DFT results

CsCl-type PdMg by PBEsol -> unit cell volume (Z = 1) 31.01 Å³, volume per atom 15.50 Å³
CaFe2O4-type strontium samarium oxide by r2SCANh -> unit cell volume 431.2 Å³, number of formula units Z 4
Rh3SbTe2 (P63/mmc) by r2SCAN+rVV10 -> unit cell volume 233.5 Å³, number of atoms in the cell 12
1T-titanium diselenide (P-3m1) by r2SCAN+D4 -> unit cell volume 66.99 Å³, number of formula units Z 1, volume per atom 22.33 Å³